Simulation summary

According to r²SCAN, the (0001) surface of Ba5Ta4O15 in P-3m1 has an anion-site hydrogen adsorption energy ΔE_ads of 0.97 eV.